DFT results

formula, symmetry, method, remark, result
Ni3BiSb2Te, #156, r2SCAN, -, total spin moment per formula unit 0.00 μB
K2Cu3P2, #166, HSE06, -, magnetic moment per formula unit 0.00 μB
Li4Rh4Pd4Pt4Ge3Si3, #12, r2SCAN+rVV10, -, total spin moment per formula unit 0.00 μB
iron ditelluride, #205, r2SCAN, -, net magnetic moment 0.00 μB per formula unit
Ca2CrH6, Fm-3m, r2SCAN, -, net moment 2.00 μB/formula unit
Co4HfV3, #229, PBEsol, another spin order may be lower, magnetic moment per formula unit 6.72 μB
SrPt2, #191, PBE, -, magnetic moment 0.00 μB per formula unit
MnFe4Co3, Pmm2, r2SCAN, another spin order may be lower, total magnetic moment 18.56 μB/formula unit